Simulation summary

Within r²SCAN, Pd4Au3In4 in Immm is found to have a real part ε_1 of the complex permittivity for 633 nm light of -11 and an imaginary part of the dielectric constant at a wavelength of 633 nm of 14.